## Nb5Bi [Cmmm], (100) surface, 4.6 Å film
r2SCAN+SOC results
work function: 4.27 eV

## AlAuTa2(101) surface [I4/mmm, #139], top layer half a plane of Au, then Ta
DFT (r2SCAN) results
work function: 4.23 eV

## IrNb6Si(113) surface [Pmna, #53]
DFT (r2SCAN) results
work function: 3.89 eV

## LaRhGe3 [I4mm], (100) surface
DFT (PBEsol) results
work function: 4.01 eV